Calculated properties

* Ca$_{2}$Ni$_{3}$Sn (space group R-3m, #166): r2SCAN meta-GGA imaginary part of the interband dielectric function at 3 eV 9.2, imaginary part of the interband dielectric function at 5 eV 4.7
* La$_{3}$Pt$_{3}$Ga$_{8}$ (space group C2/m, #12): r2SCAN meta-GGA imaginary part of the interband dielectric function at 0.5 eV 71, imaginary part of the interband dielectric function at 0.75 eV 53, imaginary part of the interband dielectric function at 1 eV 42, imaginary part of the interband dielectric function at 1.25 eV 35, imaginary part of the interband dielectric function at 1.5 eV 30, imaginary part of the interband dielectric function at 2 eV 24
* Ag$_{6}$Zn$_{5}$ (space group C2/m, #12): r2SCAN meta-GGA imaginary part of the interband dielectric function at 0.5 eV 74, imaginary part of the interband dielectric function at 0.75 eV 49, imaginary part of the interband dielectric function at 1 eV 36, imaginary part of the interband dielectric function at 1.25 eV 33, imaginary part of the interband dielectric function at 1.5 eV 25, imaginary part of the interband dielectric function at 2 eV 16
* YNiPd$_{2}$Ga$_{4}$ (space group R-3m, #166): r2SCAN meta-GGA imaginary part of the interband dielectric function at 0.5 eV 56, imaginary part of the interband dielectric function at 0.75 eV 46, imaginary part of the interband dielectric function at 1 eV 32, imaginary part of the interband dielectric function at 1.25 eV 21, imaginary part of the interband dielectric function at 1.5 eV 14, imaginary part of the interband dielectric function at 2 eV 13
* BaSrAg$_{4}$ (space group Immm, #71): r2SCAN meta-GGA imaginary part of the interband dielectric function at 0.5 eV 47, imaginary part of the interband dielectric function at 0.75 eV 22, imaginary part of the interband dielectric function at 1 eV 15, imaginary part of the interband dielectric function at 1.25 eV 16, imaginary part of the interband dielectric function at 1.5 eV 20, imaginary part of the interband dielectric function at 2 eV 12
* Mg$_{3}$Ir$_{2}$Cu (space group Cmmm, #65): r2SCAN meta-GGA imaginary part of the interband dielectric function at 0.5 eV 34, imaginary part of the interband dielectric function at 0.75 eV 47, imaginary part of the interband dielectric function at 1 eV 41, imaginary part of the interband dielectric function at 1.25 eV 32, imaginary part of the interband dielectric function at 1.5 eV 27, imaginary part of the interband dielectric function at 2 eV 17
* Ba2Pd5Au12 (space group R-3m): r2SCAN meta-GGA imaginary part of the interband dielectric function at 0.5 eV 59, imaginary part of the interband dielectric function at 0.75 eV 26, imaginary part of the interband dielectric function at 1 eV 21, imaginary part of the interband dielectric function at 1.25 eV 21, imaginary part of the interband dielectric function at 1.5 eV 20, imaginary part of the interband dielectric function at 2 eV 16
* V$_{6}$W$_{5}$Al (space group Immm, #71): r2SCAN meta-GGA imaginary part of the interband dielectric function at 3 eV 23, imaginary part of the interband dielectric function at 5 eV 18
* ScZrPtZn (space group Pmmm, #47): r2SCAN meta-GGA imaginary part of the interband dielectric function at 0.5 eV 57, imaginary part of the interband dielectric function at 0.75 eV 45, imaginary part of the interband dielectric function at 1 eV 34, imaginary part of the interband dielectric function at 1.25 eV 26, imaginary part of the interband dielectric function at 1.5 eV 24, imaginary part of the interband dielectric function at 2 eV 15
* CaHf$_{2}$Zr$_{3}$N$_{6}$ (space group C2/m, #12): r2SCAN meta-GGA imaginary part of the interband dielectric function at 0.5 eV 109, imaginary part of the interband dielectric function at 0.75 eV 36, imaginary part of the interband dielectric function at 1 eV 18, imaginary part of the interband dielectric function at 1.25 eV 8.5, imaginary part of the interband dielectric function at 1.5 eV 5.9, imaginary part of the interband dielectric function at 2 eV 1.9
* YRuGe (space group I4/mmm, #139): r2SCAN meta-GGA imaginary part of the interband dielectric function at 3 eV 11, imaginary part of the interband dielectric function at 5 eV 11
* LaCuSiN (space group P4/nmm, #129): r2SCAN meta-GGA imaginary part of the interband dielectric function at 0.5 eV 11, imaginary part of the interband dielectric function at 0.75 eV 13, imaginary part of the interband dielectric function at 1 eV 8.2, imaginary part of the interband dielectric function at 1.25 eV 5.2, imaginary part of the interband dielectric function at 1.5 eV 5.3, imaginary part of the interband dielectric function at 2 eV 8.2
* Hf6IrTe2 (space group P-62m): r2SCAN meta-GGA imaginary part of the interband dielectric function at 3 eV 16, imaginary part of the interband dielectric function at 5 eV 9.8
* La3Ni4In7 (space group C2/m): r2SCAN meta-GGA imaginary part of the interband dielectric function at 3 eV 12, imaginary part of the interband dielectric function at 5 eV 6.9
* BaLa2MgCo (space group P4/mmm): r2SCAN meta-GGA imaginary part of the interband dielectric function at 3 eV 8.6, imaginary part of the interband dielectric function at 5 eV 4.3
* Sc2Ru2C3 (space group C2/m): r2SCAN meta-GGA imaginary part of the interband dielectric function at 3 eV 11, imaginary part of the interband dielectric function at 5 eV 9.5